{"compound": "SnAg2CaS4", "space_group": "I-42m", "method": "r2SCAN+rVV10", "elastic tensor component C11 [GPa]": 69.9, "elastic tensor component C12 [GPa]": 63.6, "elastic tensor component C13 [GPa]": 48.2, "elastic tensor component C33 [GPa]": 43.7, "elastic tensor component C44 [GPa]": 13.1, "elastic tensor component C66 [GPa]": 11.2}